First-principles data

* ZrSSe, two-dimensional (2D) nanosheet: r2SCAN meta-GGA mean distance to the nearest neighbour 2.630 Å, height between the outermost atoms 3.231 Å, lattice constant a 3.643 Å, mean distance from the Zr site to its 6 nearest neighbours 2.654 Å
* TiSi, (010) film, about 8 Å thick, with Nb for the outermost Ti: DFT (PBEsol) mean distance to the nearest neighbour 2.625 Å, height between the outermost atoms 6.333 Å, distance from a replaced site to the nearest atom of the rest of the film 2.627 Å
* BaSeBr (Immm), on the lattice of BaSeI: r2SCAN meta-GGA mean distance to the nearest neighbour 2.994 Å, mean distance from the Br site to its 4 nearest neighbours 3.449 Å
* NbCo2NiSi5 (P3m1), on the lattice of HfCo2NiSi5: r2SCAN meta-GGA mean distance to the nearest neighbour 2.336 Å, mean distance from the Nb site to its 10 nearest neighbours 2.648 Å
* HfTaNb2S8 (hafnium tantalum niobium sulfide) (No. 12), two-dimensional (2D) nanosheet, 1 layer: r2SCAN+D3(BJ) mean distance to the nearest neighbour 2.470 Å, height between the outermost atoms 3.127 Å, lattice constant a 3.438 Å, lattice constant b 11.90 Å
* (010)-oriented Hg3S2Te surface (No. 9), 13.0 Å film: r2SCAN meta-GGA mean distance to the nearest neighbour 2.566 Å, distance between the film's outermost nuclei 11.49 Å, shortest distance between two atoms 2.495 Å
* Cd2AlBiO6 (cadmium aluminum bismuth oxide) (No. 146), on the lattice of Mg2AlBiO6: r2SCAN meta-GGA mean distance to the nearest neighbour 1.921 Å, mean distance from the Cd site to its 6 nearest neighbours 2.311 Å
* (0001)-oriented intermetallic VMo4 surface (No. 166), 4.5 Å film: r2SCAN meta-GGA mean distance to the nearest neighbour 2.426 Å, distance between the film's outermost nuclei 3.131 Å, shortest distance between two atoms 2.366 Å
* intermetallic Ba2Sr2Zn, (001) slab, about 13 Å thick (on the ordered crystal's own axes), with Ca for the outermost Sr: DFT (PBEsol) mean distance to the nearest neighbour 3.702 Å, height between the outermost atoms 9.616 Å, distance from a replaced site to the nearest atom of the rest of the film 4.136 Å
* (0001)-oriented C40 titanium disilicide surface, 6.5 Å film: r2SCAN meta-GGA mean distance to the nearest neighbour 2.546 Å, distance between the film's outermost nuclei 4.363 Å, shortest distance between two atoms 2.530 Å
* Cu3In (P63/mmc), (0001) surface, 8.6 Å film: r2SCAN meta-GGA mean distance to the nearest neighbour 2.607 Å, distance between the film's outermost nuclei 7.071 Å, shortest distance between two atoms 2.567 Å
* WTiSi3C5 (No. 156), -2.4% uniaxial strain along [11-20]: r2SCAN meta-GGA (remark: doubtful: the cells may differ in a second way, such as a distortion that only some of them made, so their differences needn't come from the stated change) mean distance to the nearest neighbour 1.906 Å, shortest distance from Ti to its first shell of neighbours 1.967 Å, longest distance from Ti to its first shell of neighbours 2.121 Å, mean transverse strain 0.587 %